DFT results

1. BaMg7Ag5 (Imm2, No. 44): r²SCAN mean interband ε2 from 800 to 2500 nm 51
2. Ta5Sb4 (I4/m, No. 87): r²SCAN mean interband ε2 from 800 to 2500 nm 36
3. La4AsTe2S (P2/m): r²SCAN+rVV10 mean interband ε2 from 800 to 2500 nm 16
4. SrIr2Zn (R-3m, No. 166): r²SCAN mean interband ε2 from 800 to 2500 nm 39
5. Ba2RhPdGe (P4/nmm, No. 129): r²SCAN mean interband ε2 from 800 to 2500 nm 19
6. ZrTaCu (P4/nmm, No. 129): r²SCAN mean interband ε2 from 800 to 2500 nm 29
7. Ni9Si4B2 (I-42m, No. 121): r²SCAN mean interband ε2 from 800 to 2500 nm 30
8. Y3AgAl3Si2 (P-62m, No. 189): r²SCAN mean interband ε2 from 800 to 2500 nm 30
9. CaPdSi3 (I4mm, No. 107): r²SCAN mean interband ε2 from 800 to 2500 nm 41
10. diyttrium carbide (P-3m1, No. 164): r²SCAN+rVV10 mean interband ε2 from 800 to 2500 nm 14
11. Zr2CuGa2 (C2/m, No. 12): r²SCAN mean interband ε2 from 800 to 2500 nm 35
12. Mo3CoB3 (Cmcm, No. 63): r²SCAN mean interband ε2 from 800 to 2500 nm 55